Computed values

Compound & Space group & Functional & Result \\
\hline
AlNaSe2 & #140 & r2SCAN & mean on-site interatomic force constant (IFC) for Na 17 N/m; mean on-site interatomic force constant (IFC) for Al 170 N/m; mean on-site interatomic force constant (IFC) for Se 117 N/m \\
Cd5HgO6 & #12 & r2SCAN & mean on-site interatomic force constant (IFC) for Hg 114 N/m; mean on-site interatomic force constant (IFC) for Cd 127 N/m; mean on-site interatomic force constant (IFC) for O 97 N/m \\
orthorhombic BMn2 & - & r2SCAN & mean on-site interatomic force constant (IFC) for Mn 248 N/m; mean on-site interatomic force constant (IFC) for B 177 N/m \\
VFe & Pm-3m & r2SCAN & mean on-site interatomic force constant (IFC) for V 166 N/m; mean on-site interatomic force constant (IFC) for Fe 120 N/m \\
F6MgPt & #148 & r2SCAN & mean on-site interatomic force constant (IFC) for Mg 172 N/m; mean on-site interatomic force constant (IFC) for Pt 864 N/m; mean on-site interatomic force constant (IFC) for F 171 N/m \\
epsilon-Co & #213 & r2SCAN & mean on-site interatomic force constant (IFC) for Co 145 N/m \\
EuRu2As2 & I4/mmm & r2SCAN & mean on-site interatomic force constant (IFC) for Eu 60 N/m; mean on-site interatomic force constant (IFC) for Ru 222 N/m; mean on-site interatomic force constant (IFC) for As 194 N/m \\
Fr2LiCeBr6 & Fm-3m & r²SCAN+U & mean on-site interatomic force constant (IFC) for Fr 16 N/m; mean on-site interatomic force constant (IFC) for Li 14 N/m; mean on-site interatomic force constant (IFC) for Ce 136 N/m; mean on-site interatomic force constant (IFC) for Br 40 N/m \\
Ca2ZnAsN & P21/m & r2SCAN & mean on-site interatomic force constant (IFC) for Ca 94 N/m; mean on-site interatomic force constant (IFC) for Zn 153 N/m; mean on-site interatomic force constant (IFC) for As 113 N/m; mean on-site interatomic force constant (IFC) for N 155 N/m \\
InSiTe3 & P-31m & r²SCAN+rVV10 & mean on-site interatomic force constant (IFC) for In 70 N/m; mean on-site interatomic force constant (IFC) for Si 207 N/m; mean on-site interatomic force constant (IFC) for Te 97 N/m \\
AgInO8Se2 & #12 & r2SCAN & mean on-site interatomic force constant (IFC) for Ag 45 N/m; mean on-site interatomic force constant (IFC) for In 255 N/m; mean on-site interatomic force constant (IFC) for Se 912 N/m; mean on-site interatomic force constant (IFC) for O 259 N/m \\
I4O12Ti & #2 & r²SCAN+rVV10 & mean on-site interatomic force constant (IFC) for Ti 308 N/m; mean on-site interatomic force constant (IFC) for I 558 N/m; mean on-site interatomic force constant (IFC) for O 218 N/m \\